DFT results

- Hg2MoO4 (space group P2/c): r2SCAN with independent particles and HSE06's gap, at 589 nm birefringence at 589 nm, if that lies below the direct gap 0.434, refractive index at 589 nm, if that lies below the direct gap 2.24